Simulation summary

## K2ZnVO4 (Cmc21)
PBE+U results
unit cell volume (32 atoms): 566.7 Å³

## Na2Sb2SeS3 (C2/m)
r²SCAN results
unit cell volume: 759.4 Å³
number of formula units Z: 4

## Ag₂Ba₃Ca₂ (C2/m)
r²SCAN results
unit cell volume: 583.1 Å³
number of formula units Z: 2

## Cs₂GeCl₆ (caesium hexachlorogermanate) (Fm3̄m)
r²SCAN+rVV10 results
unit cell volume (Z = 4): 1045 Å³